Simulation summary

formula & space group & case & functional & remark & result \\
\hline
LaNb3O9 & P21/m & electrons & HSE06 with spin–orbit coupling & - & (PF/τ)_max (300 K) 13 ×10¹⁰ W/(m K² s); (PF/τ)_max (600 K) 33 ×10¹⁰ W/(m K² s); (PF/τ)_max (900 K) 49 ×10¹⁰ W/(m K² s) \\
wurtz-kesterite Ag2CdSnS4 & - & hole carriers & r2SCAN with spin–orbit coupling & The undoped crystal's own electrons and holes change the coefficient by 10 μV/K or more up to 10¹⁸ per cm³ at 900 K, and the second set's often at heavier doping and lower temperature too. Those values hang on the gap, and on giving electrons and holes the same relaxation time. r2SCAN usually makes a gap too narrow. HSE06 gives these bands a gap of 1.59 eV & highest power factor normalised by the relaxation time at room temperature with a Seebeck coefficient of magnitude no less than 100 microvolts per K 10 ×10¹⁰ W/(m K² s) \\
monoclinic Mg6SeS5 & C2/m & hole carriers & r2SCAN with spin–orbit coupling & - & (PF/τ)_max (300 K) 17 ×10¹⁰ W/(m K² s); (PF/τ)_max (600 K) 46 ×10¹⁰ W/(m K² s); (PF/τ)_max (900 K) 68 ×10¹⁰ W/(m K² s) \\
Ti3TeO8 & P1 & holes & HSE06 with spin–orbit coupling & The holes are so heavy that they may hop rather than move in bands, which the calculation assumes & (PF/τ)_max (300 K) 9.2 ×10¹⁰ W/(m K² s); (PF/τ)_max (600 K) 9.1 ×10¹⁰ W/(m K² s); (PF/τ)_max (900 K) 7.6 ×10¹⁰ W/(m K² s) \\
tetragonal Bi2O2S & I4/mmm & conduction-band electrons & HSE06 with spin–orbit coupling & - & highest power factor normalised by the relaxation time at room temperature with a Seebeck coefficient of magnitude no less than 100 microvolts per K 2.1 ×10¹⁰ W/(m K² s); highest power factor normalised by the relaxation time at 600 K with a Seebeck coefficient of magnitude no less than 100 microvolts per K 6.2 ×10¹⁰ W/(m K² s); highest power factor normalised by the relaxation time at 900 K with a Seebeck coefficient of magnitude no less than 100 microvolts per K 23 ×10¹⁰ W/(m K² s) \\
Zr(H2PO4)(PO4)·2H2O & P21 & electrons & HSE06 with spin–orbit coupling & The electrons are so heavy that they may hop rather than move in bands, which the calculation assumes & (PF/τ)_max (300 K) 7.7 ×10¹⁰ W/(m K² s); (PF/τ)_max (600 K) 14 ×10¹⁰ W/(m K² s); (PF/τ)_max (900 K) 17 ×10¹⁰ W/(m K² s) \\
tetragonal Sr4SnTe5 & I4/mmm & conduction-band electrons & r2SCAN with spin–orbit coupling & The undoped crystal's own electrons and holes change the coefficient by 10 μV/K or more up to 10¹⁸ per cm³ at 900 K, and the second set's often at heavier doping and lower temperature too. Those values hang on the gap, and on giving electrons and holes the same relaxation time. r2SCAN usually makes a gap too narrow. HSE06 gives these bands a gap of 1.07 eV & highest power factor normalised by the relaxation time at room temperature with a Seebeck coefficient of magnitude no less than 100 microvolts per K 6.7 ×10¹⁰ W/(m K² s); highest power factor normalised by the relaxation time at 600 K with a Seebeck coefficient of magnitude no less than 100 microvolts per K 41 ×10¹⁰ W/(m K² s) \\
monoclinic Na2ZnGe2S6 & Cc & hole carriers & r2SCAN with spin–orbit coupling & - & (PF/τ)_max (300 K) 4.3 ×10¹⁰ W/(m K² s); (PF/τ)_max (600 K) 8.1 ×10¹⁰ W/(m K² s); (PF/τ)_max (900 K) 9.3 ×10¹⁰ W/(m K² s) \\
triclinic Na2UW2O10 & P-1 & conduction-band electrons & r2SCAN with spin–orbit coupling & The electrons are so heavy that they may hop rather than move in bands, which the calculation assumes & (PF/τ)_max (300 K) 3.6 ×10¹⁰ W/(m K² s); (PF/τ)_max (600 K) 2.3 ×10¹⁰ W/(m K² s) \\
cubic ordered CdTe0.75Se0.25 & P-43m & conduction-band electrons & r2SCAN with spin–orbit coupling & - & (PF/τ)_max (300 K) 1.1 ×10¹⁰ W/(m K² s); (PF/τ)_max (600 K) 3.1 ×10¹⁰ W/(m K² s); (PF/τ)_max (900 K) 5.8 ×10¹⁰ W/(m K² s) \\
triclinic PdSi3P2 & P1 & conduction-band electrons & r2SCAN with spin–orbit coupling & The undoped crystal's own electrons and holes change the coefficient by 10 μV/K or more up to 10¹⁸ per cm³ at 300 K, up to 10¹⁹ at 600 K and up to 10²⁰ at 900 K, and the second set's often at heavier doping and lower temperature too. Those values hang on the gap, and on giving electrons and holes the same relaxation time. r2SCAN usually makes a gap too narrow. HSE06 gives these bands a gap of 0.35 eV & highest power factor normalised by the relaxation time at room temperature with a Seebeck coefficient of magnitude no less than 100 microvolts per K 3.4 ×10¹⁰ W/(m K² s); highest power factor normalised by the relaxation time at 600 K with a Seebeck coefficient of magnitude no less than 100 microvolts per K 11 ×10¹⁰ W/(m K² s) \\
orthorhombic Li2La2Si3 & Cmcm & conduction-band electrons & r2SCAN with spin–orbit coupling & The undoped crystal's own electrons and holes change the coefficient by 10 μV/K or more up to 10²⁰ per cm³ at 300 K, up to 10²¹ at 600 K and up to 10²¹ at 900 K, and the second set's often at heavier doping and lower temperature too. Those values hang on the overlap, and on giving electrons and holes the same relaxation time. r2SCAN can close a real gap. HSE06 gives these bands no gap & (PF/τ)_max (300 K) 7.5 ×10¹⁰ W/(m K² s); (PF/τ)_max (600 K) 12 ×10¹⁰ W/(m K² s); (PF/τ)_max (900 K) 9.9 ×10¹⁰ W/(m K² s) \\